Simulation summary

Ti3SnC (Pm-3m) by r²SCAN, from the optical spectrum => plasma frequency of the Drude term 1.55 eV
trigonal TiReTc (P3m1) by r²SCAN, from the optical spectrum => plasma frequency of the Drude term 4.51 eV